Calculated properties

formula & space group & functional & result \\
\hline
Ti2C & Fd-3m & GFN1-xTB (tight binding) & volume of the unit cell (Z = 16) 608.8 Å³; volume per atom 12.68 Å³ \\
CsLiTeCl$_{6}$ & #149 & PBEsol+D3 & volume of the unit cell (Z = 1) 280.7 Å³ \\
TlBa$_{22}$BiTh$_{8}$S$_{56}$ & #8 & r2SCAN+rVV10 & volume of the unit cell 4956 Å³; number of atoms in the cell 176; volume per atom 28.16 Å³ \\
B20 NiSi & P213 & CHGNet 0.3.0 (machine-learned potential) & conventional cell volume 91.87 Å³; number of formula units Z 4 \\
molybdenum & - & LAK & unit cell volume (2 atoms) 32.67 Å³; volume per atom 16.33 Å³ \\
strontium mononitride & #12 & r2SCAN+rVV10 & volume of the unit cell 337.5 Å³; number of atoms in the cell 16; volume per atom 21.09 Å³ \\
MgCdTe$_{2}$ & #156 & DFT-r2SCAN & cell volume 138.0 Å³; number of formula units Z 1; volume per atom 34.51 Å³ \\
Lu$_{2}$Ta$_{3}$ReRu$_{9}$Sn$_{5}$ & #119 & DFT-r2SCAN & unit cell volume (Z = 2) 656.0 Å³ \\
La$_{3}$BiO$_{6}$ & #148 & DFT-HSE06 & volume of the conventional unit cell (hexagonal axes, 60 atoms) 1079 Å³; volume per atom 17.99 Å³ \\
Y$_{3}$Ga$_{2}$Al$_{3}$N$_{8}$ & #8 & PET-OMAD-S (machine-learned potential) & unit cell volume 349.0 Å³; number of formula units Z 2 \\
MnGa & Pm-3m & HISS & volume of the conventional unit cell 34.01 Å³; number of formula units Z 1 \\
GdOs$_{2}$Si$_{2}$ & #139 & DFT-PBE & unit-cell volume 170.5 Å³; number of atoms in the cell 10; volume per atom 17.05 Å³ \\